First-principles data

CuIrRuW (space group Pmmm, orthorhombic); AM05; DOS within ~0.2 eV of EF 0.566 states/eV per atom; average Fermi velocity 3.665 10⁵ m/s
RuTiHf2N4 (space group P2/m, monoclinic); PBEsol; DOS within ~0.2 eV of EF 0.689 states/eV per atom; Voigt–Reuss–Hill shear modulus 120.0 GPa; Young's modulus (Voigt–Reuss–Hill average) 315.3 GPa; Poisson's ratio (Hill) 0.313; vL (polycrystal) 6.292 km/s; transverse elastic wave velocity in the polycrystal 3.281 km/s
Cr2TaBC (space group Pmc21, orthorhombic), using the TaMo2BC cell parameters; r2SCAN; DOS within ~0.2 eV of EF 0.620 states/eV per atom; DOS spin polarization near EF 40.75 %; largest on-site spin moment 1.705 μ_B
NiBeZn2S4 (space group I-42m); PBEsol; DOS within ~0.2 eV of EF 0.443 states/eV per atom; DOS spin polarization near EF -69.43 %; largest on-site spin moment 1.135 μ_B
GaPt3 (space group I4/mcm, tetragonal), (101) face, t_film = 9.0 Å; HSE06; DOS within ~0.2 eV of EF 0.439 states/eV per atom
LaCu (space group R-3m), on the lattice of SrCu; HSE06; DOS within ~0.2 eV of EF 0.870 states/eV per atom
PdMn2Zr3 (space group P4/mmm, tetragonal); PBEsol (remark: doubtful: the average over energy may be far from the value at the Fermi level itself, and can even change the other way); DOS within ~0.2 eV of EF 0.573 states/eV per atom
PtRu3Gd2 (space group R-3m, rhombohedral); HSE06; DOS within ~0.2 eV of EF 0.407 states/eV per atom; DOS spin polarization near EF 5.97 %; largest on-site spin moment 7.227 μ_B
GaHfS (space group P4/nmm, tetragonal); PBEsol; DOS within ~0.2 eV of EF 0.374 states/eV per atom; ħω_p (directional average) 4.830 eV; basal-plane Drude plasma energy ħω_p 5.786 eV; c-axis Drude plasma frequency 1.742 eV; orientationally averaged ρλ figure of merit 15.61 10⁻¹⁶ Ω m²; product of resistivity and electron mean free path in the ab plane 11.54 10⁻¹⁶ Ω m²
AgZnPtSb (space group F-43m, cubic); r2SCAN; DOS within ~0.2 eV of EF 0.520 states/eV per atom; average Fermi velocity 5.628 10⁵ m/s
ZnRh3Cr2 (space group P4/mmm, tetragonal), (101) face, t_film = 5.7 Å; HSE06; DOS within ~0.2 eV of EF 0.473 states/eV per atom; DOS spin polarization near EF 44.08 %; largest on-site spin moment 3.662 μ_B
PdV6Sb (space group Pm-3, cubic); HSE06; DOS within ~0.2 eV of EF 0.457 states/eV per atom; DOS spin polarization near EF -21.71 %; largest on-site spin moment 0.632 μ_B
CoAgAl2 (space group Fm-3m), (110) surface, 4.2 Å film; PBEsol; DOS within ~0.2 eV of EF 0.863 states/eV per atom
TiAgAu (space group I4mm); WC; DOS within ~0.2 eV of EF 0.582 states/eV per atom; average Fermi velocity 2.257 10⁵ m/s; DOS spin polarization near EF 32.94 %; largest on-site spin moment 0.301 μ_B
ZnNiCoZr (space group F222, orthorhombic); LAK; DOS within ~0.2 eV of EF 0.500 states/eV per atom; average Fermi velocity 3.884 10⁵ m/s
WTi3CN (space group Amm2); HISS; DOS within ~0.2 eV of EF 0.381 states/eV per atom
AlAu4Sc (space group F-43m, cubic); WC; DOS within ~0.2 eV of EF 0.271 states/eV per atom; Voigt–Reuss–Hill shear modulus 33.07 GPa; Young's modulus (Voigt–Reuss–Hill average) 91.55 GPa; single-crystal elastic constant C11 156.5 GPa; single-crystal elastic constant C12 119.3 GPa; single-crystal elastic constant C44 48.56 GPa
Ni2AuZn (space group Cmmm); LDA+SOC (remark: doubtful: the average over energy may be far from the value at the Fermi level itself, and can even change the other way); DOS within ~0.2 eV of EF 0.634 states/eV per atom
Rh4Fe3Ge (space group P4/mmm, tetragonal), under an applied pressure of 8 GPa; HSE06; DOS within ~0.2 eV of EF 0.275 states/eV per atom; DOS spin polarization near EF -32.43 %; largest on-site spin moment 3.646 μ_B
WPt2 (space group Immm), +3% biaxial strain in the (001) plane; HSE06; DOS within ~0.2 eV of EF 0.427 states/eV per atom; average Fermi velocity 6.933 10⁵ m/s; total energy per atom referenced to zero strain 50.52 meV/atom; mean in-plane stress (negative in compression) 17.03 GPa
MnTi3 (space group Immm, orthorhombic); r2SCAN; DOS within ~0.2 eV of EF 0.710 states/eV per atom; average Fermi velocity 3.094 10⁵ m/s
Sn4CuAg4Au (space group Pm, monoclinic); r2SCAN; DOS within ~0.2 eV of EF 0.298 states/eV per atom
MgLaScCd (space group F-43m), +1% uniaxial strain along [100]; r2SCAN+D3(BJ); DOS within ~0.2 eV of EF 1.111 states/eV per atom; average Fermi velocity 2.624 10⁵ m/s; total energy per atom referenced to zero strain 0.438 meV/atom; uniaxial stress (tension positive) 0.586 GPa
InScY2N (space group P4/mmm, tetragonal); PBEsol; DOS within ~0.2 eV of EF 0.436 states/eV per atom; Voigt–Reuss–Hill shear modulus 73.62 GPa; Young's modulus (Voigt–Reuss–Hill average) 177.2 GPa; single-crystal elastic constant C11 207.4 GPa; single-crystal elastic constant C12 35.99 GPa; single-crystal elastic constant C13 54.54 GPa